Calculated properties

Calculations on Ba3PuSe7 (Imm2) with HSE06 hybrid DFT yield a computed minimum vertical gap between the valence and conduction bands of 1.30 eV.

With r2SCAN meta-GGA, we obtain for Sc2NiPtSb2 (Pm) a hole effective mass along b of 0.30 m0, a mh* normal to the bc plane of 0.38 m0 and a mh* along c of 0.70 m0.

Calculations on BeThN2 (P21) with r2SCANh yield a volume of 12.9 Å^3/atom.

With r2SCAN+rVV10 with HSE06 band edges, we obtain for Pnma GeSe(100) on Pbcn MgTe2O5(010) a VBO (GeSe − MgTe₂O₅) of 1.51 eV and a CBO (GeSe − MgTe₂O₅) of -0.429 eV.